| Formula | Space group | Method | Result |
|---|---|---|---|
| cubic Cu3Zn3P4 (copper zinc phosphide) | P-43m | GGA-PBEsol | volume of the unit cell 161.8 Å³; number of formula units Z 1 |
| orthorhombic TiTe2 (titanium telluride) | Pbcn | N12 | volume of the unit cell (Z = 4) 306.3 Å³ |
| trigonal TiGeSi2O8 | P3m1 | GGA-PBEsol | volume of the unit cell (12 atoms) 235.6 Å³ |
| triclinic Na2NiScO4 (sodium nickel scandium oxide) | P-1 | r²SCAN+U | volume of the unit cell 86.16 Å³; number of atoms in the cell 8 |